First-principles data

compound & space group & system & method & result \\
\hline
In$_2$BP$_3$ & I$\bar{4}$m2 & - & hybrid DFT (HSE06) & calculated band-gap energy 1.07 eV \\
ordered Hg$_{0.5}$Cd$_{0.5}$O & C2/m & positive charge carriers (holes) & HSE06 + SOC & Seebeck coefficient S at T = 600 K and doping concentration 1e+18 cm⁻³ 799 uV/K; Seebeck coefficient S at T = 600 K and doping concentration 1e+19 cm⁻³ 600 uV/K; Seebeck coefficient S at T = 600 K and doping concentration 1e+20 cm⁻³ 403 uV/K; Seebeck coefficient S at T = 600 K and doping concentration 1e+21 cm⁻³ 210 uV/K \\
V$_{11}$Ti$_2$Ga$_{11}$O$_{48}$ & P1 & - & DFT (r2SCAN) & modulus of elasticity in shear 77 GPa; Young's modulus 202 GPa \\
Pt$_3$Co$_8$ & C2/m & - & DFT (r2SCAN) & relative change in magnetic moment per unit volumetric strain, (dM/M)/(dV/V) 0.45; bulk modulus under hydrostatic loading 217 GPa \\
stannite Cu2HgGeS4 & I-42m & holes & HSE06 + SOC & Seebeck coefficient S at T = 900 K and doping concentration 1e+18 cm⁻³ 715 uV/K; Seebeck coefficient S at T = 900 K and doping concentration 1e+19 cm⁻³ 530 uV/K; Seebeck coefficient S at T = 900 K and doping concentration 1e+20 cm⁻³ 335 uV/K; Seebeck coefficient S at T = 900 K and doping concentration 1e+21 cm⁻³ 160 uV/K \\
Al$_2$Au$_2$MgSc & P$\bar{3}$m1 & - & DFT (r2SCAN) & shortest Au–Al distance 2.57 Å; shortest Mg–Al distance 2.99 Å; shortest Sc–Au distance 2.99 Å \\
Cu$_9$ZrHf$_2$ & R$\bar{3}$m & - & DFT (r2SCAN) & Hf magnetic moment 0.09 Bohr magnetons; Zr magnetic moment 0.24 Bohr magnetons \\
Zr$_{15}$Hf$_5$GaZn$_{18}$N$_{40}$ & P1 & - & DFT (r2SCAN) & formation enthalpy -1.12 eV per atom \\